Crystal & Symmetry & Case & Method & Remark & Result \\
\hline
monoclinic Sn3Se2S2 & #12 & n-type conduction & r²SCAN with spin–orbit coupling & The undoped crystal's own electrons and holes change the coefficient by 10 μV/K or more up to 10¹⁸ per cm³ at 600 K and up to 10¹⁹ at 900 K, and the second set's often at heavier doping and lower temperature too. Those values hang on the gap, and on giving electrons and holes the same relaxation time. r2SCAN usually makes a gap too narrow. HSE06 gives these bands a gap of 0.94 eV & thermopower S with 1e+18 carriers/cm³ at 900 K -264 μV/K; thermopower S with 1e+19 carriers/cm³ at 900 K -344 μV/K; thermopower S with 1e+20 carriers/cm³ at 900 K -186 μV/K; thermopower S with 1e+21 carriers/cm³ at 900 K -94 μV/K \\
orthorhombic As & - & valence-band holes & HSE06 with spin–orbit coupling & - & thermopower S with 1e+18 carriers/cm³ at 900 K -71 μV/K; thermopower S with 1e+19 carriers/cm³ at 900 K 137 μV/K; thermopower S with 1e+20 carriers/cm³ at 900 K 182 μV/K \\